First-principles data

As measured, unstrained GaN (hexagonal, P63mc) has a bulk modulus of 188 GPa. According to DFT (PBEsol), wurtzite gallium nitride (P63mc, #186) (-2% (0001) biaxial strain) has a K_0 of 215 GPa.
At the PET-OMAD-S (machine-learned potential) level, KNbS2 (P63/mmc) shows a K_0 of 75 GPa.
At the r2SCAN meta-GGA level, MoRuP (Pnma) (no spin) shows a K_0 of 283 GPa.
According to DFT (PBEsol), Sc2SbP (P4/mmm, #123) has a K_0 of 85 GPa.